| crystal | symmetry | case | functional | remark | result |
|---|---|---|---|---|---|
| Cd4AsSe2I | I-42m | - | HISS | doubtful | hole mass (harmonic mean over directions) 0.305 m_e |
| In2GaN2As | P3m1 | +4.5% [1-100]/[11-20] shear strain | MACE-MPA-0 (machine-learned potential) | - | energy relative to the unstrained cell 4.865 meV/atom; shear stress 1.893 GPa |
| C6H9NO7S | P-1 | - | r2SCAN+rVV10 | - | energy above hull 294 meV/atom; cohesive energy 4.51 eV/atom; density 1.64 g/cm³ |
| Y2Pt3PdSn2 | P3m1 | - | HSE06 | without LO-TO splitting | top optical phonon 183 cm⁻¹ |
| MgZnIn4O8 | R3m | - | PBEsol | without LO-TO splitting | top optical phonon 636 cm⁻¹ |
| CuAu(101) bonded to V-terminated vanadium aluminum carbide (0001) (211 MAX structure) | - | - | r2SCAN+rVV10 | - | work of separation 4.08 J/m²; work of adhesion (at most twice the metal's surface energy) 2.81 J/m²; contact angle 0 degrees; spacing 2.14 Å |
| CaPtO3(110)/cesium bromide (110) interface | - | - | r2SCAN+rVV10 with HSE06 band edges | - | valence offset (film less substrate) 0.861 eV; conduction offset (film less substrate) -1.60 eV |
| ZnSnF4 | P-1 | - | r²SCAN | - | mean phonon frequency (Zn) 185 cm-1; mean phonon frequency (Sn) 107 cm-1; mean phonon frequency (F) 256 cm-1 |